LiGdRhSb [F-43m, #216]; r²SCAN; magnitude of ms(Gd) with SOC 7.05 μ_B